Calculated properties

- SrP in P-6m2, no. 187: WC (remark: doubtful: it includes the strain energy of another functional's geometry) ΔEf -1.0 eV per atom